Computed values

Compound  Space group  Case  Method  Remark  Result
Ba3SrTi4O12  I4mm  Ti vacancy  HSE  By its imaginary polar vibration the perfect crystal would distort at 0 K, and these numbers are for the undistorted form  transition level above valence band (+2/+1) 0.45 eV; transition level below conduction band (+2/+1) 3.03 eV; transition level above valence band (+1/0) 1.01 eV; transition level below conduction band (+1/0) 2.46 eV; transition level above valence band (0/-4) 1.04 eV; transition level below conduction band (0/-4) 2.44 eV
monoclinic barium orthotitanate  -  K_Ba, site 4e at 0.31 0.16 0.07  DD-RSH-CAM  further charges may be stable  transition level above valence band (+2/+1) 1.69 eV; transition level below conduction band (+2/+1) 5.61 eV; transition level above valence band (+1/-1) 2.19 eV; transition level below conduction band (+1/-1) 5.11 eV
Al3GaN4  P-43m  N_Al  r²SCAN with HSE06 band edges  -  transition level above valence band (+2/+1) 1.29 eV; transition level below conduction band (+2/+1) 3.33 eV; transition level above valence band (+1/0) 2.45 eV; transition level below conduction band (+1/0) 2.18 eV; transition level above valence band (0/-1) 2.66 eV; transition level below conduction band (0/-1) 1.97 eV
RhGeTe  Pbca  I on Te's site  HSE  further charges may be stable  transition level above valence band (+1/0) 0.66 eV; transition level below conduction band (+1/0) 0.00 eV
α-AlF3  R-3c  O on F's site  r²SCAN with HSE06 band edges  -  transition level above valence band (+1/0) 1.89 eV; transition level below conduction band (+1/0) 8.62 eV; transition level above valence band (0/-1) 5.23 eV; transition level below conduction band (0/-1) 5.28 eV
Hf2ON2  I4/mmm  O_i  HSE  further charges may be stable  transition level above valence band (0/-2) 1.91 eV; transition level below conduction band (0/-2) 1.11 eV
ZnSeO3  Pnma  interstitial H  r²SCAN with HSE06 band edges  -  transition level above valence band (+1/0) 3.06 eV; transition level below conduction band (+1/0) 2.12 eV; transition level above valence band (0/-1) 3.06 eV; transition level below conduction band (0/-1) 2.12 eV
InScS2  R-3m  In_S  HSE  further charges may be stable  transition level above valence band (+3/+1) 0.45 eV; transition level below conduction band (+3/+1) 0.38 eV; transition level above valence band (+1/-1) 0.46 eV; transition level below conduction band (+1/-1) 0.37 eV; transition level above valence band (-1/-3) 0.78 eV; transition level below conduction band (-1/-3) 0.05 eV
CaGa2Se4  I422  Ga vacancy  HSE  -  transition level above valence band (-2/-3) 1.51 eV; transition level below conduction band (-2/-3) 1.12 eV
LaSeF  P63/mmc  S on F's site  HSE  -  transition level above valence band (+3/+2) 0.16 eV; transition level below conduction band (+3/+2) 2.46 eV; transition level above valence band (+2/+1) 0.27 eV; transition level below conduction band (+2/+1) 2.36 eV; transition level above valence band (+1/-1) 1.43 eV; transition level below conduction band (+1/-1) 1.19 eV
HfO2  Pca21  Mg on Hf's site next to Ti on Hf's site  PBE0  the host may rearrange around Mg_Hf–Ti_Hf(0)  transition level above valence band (0/-2) 1.88 eV
Ga4CaBaO8  Imm2  Va_Ga  r²SCAN with HSE06 band edges  -  transition level above valence band (-1/-2) 2.84 eV; transition level below conduction band (-1/-2) 2.08 eV; transition level above valence band (-2/-3) 3.16 eV; transition level below conduction band (-2/-3) 1.76 eV
SnBa5Te6  C2/m  Sn_Ba, site 4g at 0 0.33 0  r²SCAN+rVV10 with HSE06 band edges  further charges may be stable  transition level above valence band (+1/0) 0.40 eV; transition level below conduction band (+1/0) 1.90 eV
Cd3HgTe4  I-42m  Va_Te  HSE  further charges may be stable  transition level above valence band (+2/0) 0.75 eV; transition level below conduction band (+2/0) 0.40 eV
In8As7P  F-43m  P on In's site, site 16e at 0.13 0.13 0.13  DD-RSH-CAM  further charges may be stable  transition level above valence band (+2/+1) 0.57 eV; transition level below conduction band (+2/+1) 0.01 eV; transition level above valence band (+1/0) 0.58 eV; transition level below conduction band (+1/0) 0.00 eV
Tb3ONSe2  C2/m  Se on O's site  r²SCAN with HSE06 band edges  4f levels left out  transition level above valence band (+2/0) 1.14 eV; transition level below conduction band (+2/0) 1.79 eV
wurtzite zinc oxide  P63mc  Cu_Zn-Zn_i  r²SCAN  Cu_Zn–Zn_i(+2) has rearranged away from the named sites  transition level above valence band (+2/+1) -0.37 eV
Al2Ca3As4  C2/c  Va_Ca, site 8f at 0.12 0.37 0.98  HSE  -  transition level above valence band (0/-1) 0.01 eV; transition level below conduction band (0/-1) 1.72 eV; transition level above valence band (-1/-2) 0.06 eV; transition level below conduction band (-1/-2) 1.67 eV
wurtzite InSb  P63mc  In on Sb's site  r²SCAN+rVV10 with HSE06 band edges  -  transition level above valence band (0/-1) 0.09 eV; transition level below conduction band (0/-1) 0.28 eV; transition level above valence band (-1/-2) 0.35 eV; transition level below conduction band (-1/-2) 0.02 eV
ZnC6H2O4N2·2H2O  P-1  S on O's site, site 2i at 0.34 0.63 0.32  HSE  -  transition level above valence band (+1/0) 0.78 eV; transition level below conduction band (+1/0) 2.82 eV
Cu2AlBSe4  I-4  Se vacancy  HSE  -  transition level above valence band (+2/0) 0.63 eV; transition level below conduction band (+2/0) 2.00 eV; transition level above valence band (0/-1) 1.22 eV; transition level below conduction band (0/-1) 1.42 eV; transition level above valence band (-1/-2) 1.87 eV; transition level below conduction band (-1/-2) 0.76 eV
a-O-La-Al (20 at.% La and 20 at.% Al, balance O)  -  C_O, mean over sites  r²SCAN  the same calculation in HSE06 failed its lab check; a learned potential made the glass  transition level above valence band (+2/+1) 2.02 eV; transition level above valence band (+1/0) 2.88 eV; transition level above valence band (0/-1) 2.53 eV; transition level above valence band (-1/-2) 3.01 eV; transition level above valence band (+1/-1) 2.71 eV; transition level above valence band (0/-2) 2.77 eV
P2Te2O9  Cc  N_O, site 4a at 0.48 0.11 0.39  HSE  -  transition level above valence band (0/-1) 1.79 eV; transition level below conduction band (0/-1) 3.28 eV
Sr2MgUO6  P21/c  Mg on U's site  HSE  -  transition level above valence band (-1/-3) 1.94 eV; transition level below conduction band (-1/-3) 2.10 eV; transition level above valence band (-3/-4) 2.05 eV; transition level below conduction band (-3/-4) 1.99 eV
moganite (silica)  -  F_O, site 8f at 0.11 0.16 0.93  HSE  -  transition level above valence band (+1/-1) 5.22 eV; transition level below conduction band (+1/-1) 2.55 eV
PtGeSe  Pca21  N_Se  r²SCAN with HSE06 band edges  -  transition level above valence band (0/-1) 0.42 eV; transition level below conduction band (0/-1) 0.44 eV
hexagonal rubidium magnesium fluoride  -  Mg_i  r²SCAN with HSE06 band edges  further charges may be stable  transition level above valence band (+2/+1) 6.80 eV; transition level below conduction band (+2/+1) 2.50 eV; transition level above valence band (+1/0) 8.09 eV; transition level below conduction band (+1/0) 1.20 eV
half-Heusler PdScSb  -  H_i  r²SCAN with HSE06 band edges  -  transition level above valence band (+1/0) 0.02 eV; transition level below conduction band (+1/0) 0.45 eV; transition level above valence band (0/-1) 0.02 eV; transition level below conduction band (0/-1) 0.45 eV
UO3  Pm-3m  interstitial O  r²SCAN with HSE06 band edges  The perfect crystal gains by a distortion that a defect or a carrier set off in another calculation, so it is probably unstable at 0 K, and these numbers are for the undistorted form  transition level above valence band (+2/+1) 0.29 eV; transition level below conduction band (+2/+1) 2.95 eV; transition level above valence band (+1/0) 1.09 eV; transition level below conduction band (+1/0) 2.15 eV; transition level above valence band (0/-2) 2.35 eV; transition level below conduction band (0/-2) 0.89 eV
Ca2BiO6As  Cmc21  Si_As  r²SCAN with HSE06 band edges  further charges may be stable  transition level above valence band (0/-1) 0.99 eV; transition level below conduction band (0/-1) 3.54 eV
zinc-blende AlAs  F-43m  O on As's site next to a vacancy of As  HSE  the host may rearrange around O_As–v_As(+2); O_As–v_As can rearrange into a lower defect; at or just beyond a band edge in HSE06  transition level above valence band (+4/+2) -0.09 eV; transition level below conduction band (+4/+2) 2.18 eV
InCdSbTe  R3m  Va_In  r²SCAN+rVV10 with HSE06 band edges  -  transition level above valence band (-2/-3) 0.65 eV; transition level below conduction band (-2/-3) 0.16 eV